| compound | symmetry | theory | width of hyperbolic range [eV] | mean interband ε2 from 800 to 2500 nm |
|---|---|---|---|---|
| CaZn$_6$Ge$_2$ | P4/mmm, tetragonal | r²SCAN | 0.00 | 31 |
| Ca$_3$MgGa$_3$ | Cmcm, orthorhombic | r²SCAN | 0.00 | 36 |
| Ca$_5$Mg$_4$ | C2/m, monoclinic | r²SCAN | 0.00 | 29 |
| La$_2$ZnSn | P4/mmm, tetragonal | r²SCAN | 0.00 | 36 |
| Mg2NiIn | P63/mmc | r²SCAN | 0.11 | 21 |
| Ca$_2$InGe$_2$ | P4/mbm, tetragonal | r²SCAN | 0.16 | 26 |
| Zr$_5$SiBi$_3$ | P6$_3$/mcm, hexagonal | r²SCAN | 0.00 | 44 |
| AuSn$_5$As$_4$ | I4/mmm, tetragonal | r²SCAN | 0.00 | 58 |
| CaHf$_4$Pd$_5$ | P4/mmm, tetragonal | r²SCAN | 0.00 | 36 |
| YAuZn | Pnma | r²SCAN | 0.00 | 43 |
| La$_3$Ni$_2$Zn$_7$ | R$\bar{3}$m, rhombohedral | r²SCAN | 0.00 | 52 |
| Ca$_2$RhIr$_3$P$_4$ | P$\bar{4}$m2, tetragonal | r²SCAN | 0.00 | 36 |
| MgGa5 | Cmmm | r²SCAN | 0.00 | 111 |
| BaPdSb | P6$_3$/mmc, hexagonal | r2SCAN+rVV10 | 0.41 | 11 |
| ordered In$_{0.5}$Ga$_{0.5}$ | Pmmm, orthorhombic | r²SCAN | 0.00 | 48 |
| Mg5Ga3 | Cmmm | r²SCAN | 0.00 | 65 |